1. film of P21 HfZrO4 (102) on Fm-3m Au (111): r2SCAN+rVV10 (remark: this method missed its lab check) out-of-plane static ε_r of the film 21.2
2. film of F-43m BN (110) on Fm-3m Al (110): r2SCAN+rVV10 (remark: this method missed its lab check) out-of-plane static ε_r of the film 7.14